First-principles data

Calculations on Mg2VF6 [P4_2/mnm, no. 136] (at a temperature of 600 K) with r²SCAN+U yield a 50% quantile of the κL-weighted phonon frequency distribution for a 100 nm grain size of 119 1/cm and a 90% quantile of the κL-weighted phonon frequency distribution for a 100 nm grain size of 277 1/cm.
With r²SCAN+rVV10 with HSE06 band edges, we obtain for a Cu antisite on the Nb site (CuNb) in KCu2NbSe4 [Ama2, no. 40] a triple acceptor level (-2/-3) above Ev of 2.03 eV and a triple acceptor level (-2/-3) below Ec of 0.18 eV.
With r2SCAN meta-GGA, we obtain for SrGe2P2 [P4_2mc, no. 105] (at a temperature of 600 K) a lattice thermal conductivity along the a axis of 0.84 W/mK, a κL along b of 0.84 W/mK and a lattice part of the thermal conductivity along c of 0.78 W/mK.
Calculations on TaNi3 [Pm-3m, no. 221] (fixed TaRh3 cell) with PBEsol+DMFT yield a maximum PM-phase persistent d-shell moment of 0.142 Bohr magnetons, a largest instantaneous d-shell moment m_inst of 1.067 Bohr magnetons and an effective mass enhancement of 1.282.
With HSE06 hybrid DFT, we obtain for Rb2CaNpTe4 [P2/m, no. 10] a calculated Eg of 1.1 eV.
Calculations on Zr3Ga2 [P4/mbm, no. 127] with r2SCAN meta-GGA yield a ħω_p of 2.26 eV, a root-mean-square Fermi velocity of 2.47 ×10⁵ m/s, a bulk resistivity × electron mean free path of 25.2 ×10⁻¹⁶ Ω m², a min. plasma freq. of 2.06 eV, a largest principal value of ωp of 2.36 eV and a resistivity–mean free path product along the best axis of 22.9 ×10⁻¹⁶ Ω m².
With r2SCAN meta-GGA, we obtain for La6Ru2Sn [C2/m, no. 12] a ħω_p of 2.66 eV, a root-mean-square Fermi velocity of 3.20 ×10⁵ m/s, a bulk resistivity × electron mean free path of 23.7 ×10⁻¹⁶ Ω m², a min. plasma freq. of 2.32 eV, a largest principal value of ωp of 2.96 eV and a resistivity–mean free path product along the best axis of 19.8 ×10⁻¹⁶ Ω m².
Calculations on Ag4Mg5Al [P4/mmm, no. 123] with MS-B86bl (remark: doubtful: it includes the strain energy of another functional's geometry) yield a formation energy per atom of -0.2 eV/atom.